Compound  Symmetry  System  Functional  Remark  Result
RhY2As  Amm2, No. 38  -  r²SCAN  -  occupation n_4d per Y atom 2.0; centre of gravity of the occupied Y 4d states with respect to the Fermi energy -2.20 eV; occupation n_4d per Rh atom 8.5; centre of gravity of the occupied Rh 4d states with respect to the Fermi energy -1.98 eV; occupation n_4s per As atom 1.5; centre of gravity of the occupied As 4s states with respect to the Fermi energy -11.06 eV
MoIn6O12  R-3, No. 148  point defect V_O, at (0.02, 0.18, 0.88), Wyckoff 18f, defect E_form minimized over allowed chemical potentials  r2SCAN with HSE06 band edges  further charges may be stable  formation energy at the VBM for charge state +2 -5.05 eV